Computed values

cubic Sn4AsP3 (space group Pm-3m)
functional: DFT-PBEsol
cell volume V: 172.4 Å³
number of atoms in the cell: 8
volume per atom: 21.55 Å³

LiPO3 (space group C2/c)
functional: hybrid DFT (HSE06)
cell volume V (Z = 8): 450.8 Å³

monoclinic Sr2SOCl2 (space group C2)
functional: DFT (LDA)
cell volume V (12 atoms): 277.7 Å³

orthorhombic Cr3B4 (chromium boride) (space group Immm)
functional: revPBE
cell volume V: 113.1 Å³
number of atoms in the cell: 14

tetragonal NaCaAsO4 (space group I-4)
functional: DFT-PBEsol
cell volume V: 246.9 Å³
number of atoms in the cell: 14

Ho3Pd4Ge4 (space group Immm)
functional: DFT (r2SCAN)
cell volume V (Z = 2): 404.8 Å³

monoclinic GaSiGe2C3N (space group Pm)
functional: PET-OMAD-S (machine-learned potential)
cell volume V (Z = 1): 90.89 Å³
volume per atom: 11.36 Å³

rhombohedral Ba2PI (space group R-3m)
functional: DFT-PBEsol
cell volume V (hexagonal axes): 464.9 Å³
number of atoms in the cell: 12
volume per atom: 38.74 Å³

rhombohedral ScZnAlO4 (scandium zinc aluminum oxide) (space group R3m)
functional: DFT (LDA)
cell volume V (hexagonal axes): 220.5 Å³
number of formula units Z: 3

GeICl4 (space group P-1)
functional: optB86b-vdW
cell volume V: 384.1 Å³
number of formula units Z: 2

Cd4AlPTe4 (space group P3)
functional: r²SCAN+rVV10
cell volume V (70 atoms): 2195 Å³

rhombohedral Ta-W compound Ta2W5 (space group R-3m)
functional: PET-MAD-S 1.6 (machine-learned potential)
cell volume V (hexagonal axes): 345.5 Å³
number of atoms in the cell: 21

monoclinic Ra6Pt2Se (radium platinum selenide) (space group C2/m)
functional: DFT (r2SCAN)
cell volume V: 931.3 Å³
number of atoms in the cell: 18

PtPdSi2 (space group Pmc21)
functional: DFT (r2SCAN)
cell volume V: 119.6 Å³
number of formula units Z: 2
volume per atom: 14.95 Å³

Cd4MgSTe4 (space group R3m)
functional: DFT (r2SCAN)
cell volume V (hexagonal axes): 985.9 Å³
number of formula units Z: 3

orthorhombic Mo7(AsF6)F42 (space group Immm)
functional: HSE06+D3
cell volume V (112 atoms): 1986 Å³

tetragonal Pb2ZrTiO6 (lead zirconium titanium oxide) (space group P4mm)
functional: PET-MAD-S 1.6+D3(BJ) (machine-learned potential)
cell volume V (10 atoms): 135.5 Å³

tetragonal KCrOCl4 (space group I4)
functional: r²SCAN+U
cell volume V: 385.6 Å³
number of atoms in the cell: 14

SrCu2TiS4 (space group P2221)
functional: r²SCAN+rVV10
cell volume V (16 atoms): 353.4 Å³

tetragonal Cd2SnSiP4 (space group I-4)
functional: DFT (r2SCAN)
cell volume V: 373.0 Å³
number of formula units Z: 2

hexagonal Ce2Co12P7 (cerium cobalt phosphide) (space group P-6)
functional: DFT (r2SCAN)
cell volume V: 253.7 Å³
number of atoms in the cell: 21
volume per atom: 12.08 Å³

rhombohedral Ba-La-Pt-Ga compound BaLa2Pt2Ga3 (space group R-3m)
functional: r²SCAN+rVV10
cell volume V (hexagonal axes, Z = 6): 1266 Å³
volume per atom: 26.38 Å³

Ag2Al (space group P-62m)
functional: DFT-PBEsol
cell volume V (9 atoms): 144.7 Å³

Ba3InGaSn2 (space group Imm2)
functional: DFT (r2SCAN)
cell volume V: 515.1 Å³
number of formula units Z: 2